Crystal  Space group  Functional  C44 [GPa]  VRH Poisson's ratio  Longitudinal sound velocity vl (polycrystalline) [km s⁻¹]  Transverse wave speed cT in a polycrystalline solid [km s⁻¹]  Debye temperature from elastic constants [K]
half-Heusler GeHfPt  F-43m  PBEsol  82.06  0.324  4.406  2.250  281.1